Compound	Space group	Method	Remark	Energy of mixing from NaLi3Be2S4 and NaLi3Be2Te4 in the Cm structure [meV/atom]
Be2Li3NaTe3S	Cm	HSE06	doubtful: the cell and its end members may not have kept one structure	11.07